DFT results

[r2SCAN meta-GGA] Y5In (P4/mmm, No. 123): lightness in the CIE L*a*b* color space = 74, redness (a*) = 4, b* = -3, CIELAB chroma = 5
[r2SCAN+rVV10] BaPd3Bi (Imma, No. 74): lightness in the CIE L*a*b* color space = 76, redness (a*) = -2, b* = 2, CIELAB chroma = 3
[r2SCAN meta-GGA] ReGa3 (P42/mnm, No. 136): lightness in the CIE L*a*b* color space = 68, redness (a*) = 1, b* = -1, CIELAB chroma = 1
[r2SCAN meta-GGA] MgZnAl14 (Amm2, No. 38): lightness in the CIE L*a*b* color space = 97, redness (a*) = 0.00, b* = 0.00, CIELAB chroma = 0.00
[r2SCAN meta-GGA] Ca4ScAg5 (P4/mmm, No. 123): lightness in the CIE L*a*b* color space = 83, redness (a*) = 0.00, b* = 13, CIELAB chroma = 13
[r2SCAN meta-GGA] Pd2TiSi (Cmcm, No. 63): lightness in the CIE L*a*b* color space = 80, redness (a*) = 0.00, b* = 3, CIELAB chroma = 3
[r2SCAN meta-GGA] Rh3PdGa2 (Pmc21, No. 26): lightness in the CIE L*a*b* color space = 84, redness (a*) = -1, b* = 6, CIELAB chroma = 6
[r2SCAN meta-GGA] TiPd8Ge2 (C2/m, No. 12): lightness in the CIE L*a*b* color space = 83, redness (a*) = -1, b* = 3, CIELAB chroma = 3
[r2SCAN meta-GGA] Ca3Pd3Tl2Pb (Amm2): lightness in the CIE L*a*b* color space = 83, redness (a*) = 1, b* = 9, CIELAB chroma = 9
[r2SCAN meta-GGA] Ti4Rh4Pt5 (I4/m, No. 87): lightness in the CIE L*a*b* color space = 82, redness (a*) = 1, b* = -3, CIELAB chroma = 3
[r2SCAN meta-GGA] ScCo2 (P63/mmc, No. 194): lightness in the CIE L*a*b* color space = 82, redness (a*) = 0.00, b* = 2, CIELAB chroma = 2
[r2SCAN meta-GGA] Sc5SeS4 (R-3m, No. 166): lightness in the CIE L*a*b* color space = 82, redness (a*) = -5, b* = 44, CIELAB chroma = 45
[r2SCAN meta-GGA] MgPd2 (C2/m): lightness in the CIE L*a*b* color space = 82, redness (a*) = 0.00, b* = 4, CIELAB chroma = 4
[r2SCAN meta-GGA] YMg2 (Pnma): lightness in the CIE L*a*b* color space = 80, redness (a*) = 0.00, b* = 1, CIELAB chroma = 1
[r2SCAN meta-GGA] RbPt3 (Pmmn, No. 59): lightness in the CIE L*a*b* color space = 80, redness (a*) = -1, b* = 1, CIELAB chroma = 2
[r2SCAN meta-GGA] Ta2Ru3Ga (Cmmm, No. 65): lightness in the CIE L*a*b* color space = 77, redness (a*) = 1, b* = -5, CIELAB chroma = 5
[r2SCAN meta-GGA] Cu6Al (R-3, No. 148): lightness in the CIE L*a*b* color space = 86, redness (a*) = 4, b* = 13, CIELAB chroma = 13
[r2SCAN meta-GGA] NbNi9Ga2 (P4/mmm): lightness in the CIE L*a*b* color space = 83, redness (a*) = 1, b* = 3, CIELAB chroma = 3
[r2SCAN meta-GGA] BaCa2Mg (P4mm, No. 99): lightness in the CIE L*a*b* color space = 80, redness (a*) = 7, b* = 3, CIELAB chroma = 8
[r2SCAN meta-GGA] La2PtAuGe4 (Amm2, No. 38): lightness in the CIE L*a*b* color space = 77, redness (a*) = -1, b* = 2, CIELAB chroma = 2
[r2SCAN meta-GGA] CaZn2 (P63/mmc): lightness in the CIE L*a*b* color space = 86, redness (a*) = 0.00, b* = -2, CIELAB chroma = 2
[r2SCAN meta-GGA] Zr3Nb2Ge3 (P63/mcm, No. 193): lightness in the CIE L*a*b* color space = 78, redness (a*) = -1, b* = 4, CIELAB chroma = 4
[r2SCAN meta-GGA] CaY2Zn3 (P4/mmm, No. 123): lightness in the CIE L*a*b* color space = 74, redness (a*) = 5, b* = -1, CIELAB chroma = 5
[r2SCAN meta-GGA] Mn3GaC (Pm-3m, No. 221): lightness in the CIE L*a*b* color space = 75, redness (a*) = 1, b* = 1, CIELAB chroma = 2